{"formula": "Zr4BN2", "sg": "Cmcm", "case": "(130) surface", "xc": "DFT-r2SCAN", "adsorption energy of the undissociated H2O molecule with the r²SCAN meta-GGA [eV]": -0.88}
{"formula": "PdSbTe", "sg": "P213", "case": "(100) surface", "xc": "DFT-r2SCAN", "adsorption energy of the undissociated H2O molecule with the r²SCAN meta-GGA [eV]": -0.20}